scandium aluminum chromium oxide (Sc2AlCrO6) in R3, no. 146 by r2SCAN+U and HSE06 (remark: signs depend on the cell's orientation) => piezoelectric strain coefficient (d11) 0.5 pC/N, piezoelectric strain coefficient (d14) -0.4 pC/N, piezoelectric strain coefficient (d15) 0.9 pC/N, piezoelectric strain coefficient (d22) -0.9 pC/N, piezoelectric strain coefficient (d31) -1.1 pC/N, piezoelectric strain coefficient (d33) 8.0 pC/N